compound, space group, functional, remark, "Sa (undoped, 300 K) [uV/K]", "Sa (undoped, 600 K) [uV/K]", "Sa (undoped, 900 K) [uV/K]", undoped c-axis Seebeck coefficient at 300 K [uV/K], undoped c-axis Seebeck coefficient at 600 K [uV/K], undoped c-axis Seebeck coefficient at 900 K [uV/K]
holmium tetraboride, "P4/mbm, #127", r2SCAN + spin-orbit coupling, "The undoped crystal's own electrons and holes change the coefficient by 10 μV/K or more up to 10²¹ per cm³ at 300 K, up to 10²¹ at 600 K and up to 10²¹ at 900 K, and the second set's often at heavier doping and lower temperature too. Those values hang on the overlap, and on giving electrons and holes the same relaxation time. r2SCAN can close a real gap", -3, -8, -13, 7, 11, 14